Simulation summary

MACE-MPA-0 (machine-learned potential) gives strontium zirconium oxide [P4mm, no. 99] a unit cell volume of 74.53 Å³, a number of atoms in the cell of 5 and a volume per atom of 14.91 Å³.
HSE06 predicts that CsRbVF2Br4 [I-4m2] has a unit cell volume (18 atoms) of 593.2 Å³.
PET-OMat-S (machine-learned potential) gives CaMn2SbBi [P3m1, no. 156] a unit cell volume of 136.3 Å³ and a number of formula units Z of 1.
PET-OMat-S (machine-learned potential) gives Zr2AuZn [I4/mmm] a unit cell volume (Z = 2) of 153.6 Å³.
r²SCAN predicts that Pb4LuNb3O13 [P1, no. 1] has a unit cell volume of 312.7 Å³ and a number of atoms in the cell of 21.
r²SCAN gives Rb2I3BrF2 [I4mm, no. 107] a unit cell volume (Z = 2) of 551.8 Å³.
r²SCAN predicts that EuZnSn [Pnma, no. 62] has a unit cell volume (Z = 4) of 298.0 Å³.
MACE-MPA-0 (machine-learned potential) gives V2CO [P4/mmm, no. 123] (remark: not the ground state) a unit cell volume (4 atoms) of 43.33 Å³.
LDA predicts that ordered Zn0.75Hg0.25Se [Amm2, no. 38] has a unit cell volume (16 atoms) of 392.4 Å³.
r²SCAN predicts that PdIrF6 [R-3] has a unit cell volume (hexagonal axes, Z = 3) of 316.1 Å³ and a volume per atom of 13.17 Å³.
OFR2 gives LaPd4Ag [F-43m, no. 216] a unit cell volume (24 atoms) of 430.1 Å³.
r²SCAN+rVV10 gives K4ZrTe4 [P42/nmc] a unit cell volume (18 atoms) of 744.8 Å³.
r²SCAN+rVV10 predicts that Cs2NaYbCl6 [Fm-3m] has a unit cell volume (40 atoms) of 1181 Å³.
PW91 gives příbramite (copper antimony diselenide) a unit cell volume of 393.7 Å³, a number of formula units Z of 4 and a volume per atom of 24.61 Å³.
GGA-PBE predicts that AsAlNP [R3m] has a unit cell volume (hexagonal axes, Z = 3) of 202.8 Å³.
r²SCAN gives Ca2Au6Al3 [R-3c, no. 167] a unit cell volume (hexagonal axes) of 1298 Å³ and a number of formula units Z of 6.
r²SCAN gives stannite-type copper zinc tin sulfide a unit cell volume of 316.8 Å³, a number of formula units Z of 2 and a volume per atom of 19.80 Å³.
HSE12s predicts that Nb3Rh [Pm-3n] has a unit cell volume of 133.1 Å³ and a number of atoms in the cell of 8.
GGA-PBEsol predicts that IrAgCu2Al4 [P3m1, no. 156] has a unit cell volume of 118.6 Å³ and a number of formula units Z of 1.
r²SCAN predicts that La3YO6 [P-3m1, no. 164] has a unit cell volume of 315.2 Å³ and a number of formula units Z of 2.
LDA predicts that wurtzite aluminium nitride has a unit cell volume of 40.59 Å³ and a number of formula units Z of 2.
r²SCAN predicts that Nb5N4 [R-3m] has a unit cell volume (hexagonal axes) of 316.7 Å³ and a number of formula units Z of 3.
BEEF-vdW predicts that La3CuN3 [P4/mmm, no. 123] has a unit cell volume (7 atoms) of 126.5 Å³.
HSE06 gives ScSbSe [I4/mmm] a unit cell volume of 274.3 Å³ and a number of atoms in the cell of 12.
GGA-PBEsol gives Pb3SnSe2Te2 [P4mm, no. 99] a unit cell volume of 244.3 Å³ and a number of atoms in the cell of 8.
HSE06+D3 predicts that carbon dioxide [P42/mnm, no. 136] (remark: doubtful: two programs disagree under rVV10) has a unit cell volume (Z = 2) of 90.61 Å³.
HSEsol gives Mg6Cd6Sn12BiP23 [P1] a unit cell volume (48 atoms) of 1199 Å³.
SCAN+rVV10 predicts that KScPo2 [P63/mmc, no. 194] has a unit cell volume of 274.9 Å³ and a number of atoms in the cell of 8.
GFN1-xTB (tight binding) gives InGa2PAs2 [Imm2, no. 44] a unit cell volume (12 atoms) of 288.0 Å³ and a volume per atom of 24.00 Å³.
PET-MAD-S 1.6 (machine-learned potential) gives NbWGe2Si2 [C2/m, no. 12] a unit cell volume of 177.1 Å³ and a number of formula units Z of 2.
r²SCAN+U predicts that Li3MnCl6 [C2/m, no. 12] has a unit cell volume (20 atoms) of 406.4 Å³.
GGA-PBEsol gives AuCu5Sn6 [R-3] a unit cell volume (hexagonal axes) of 684.6 Å³ and a number of atoms in the cell of 36.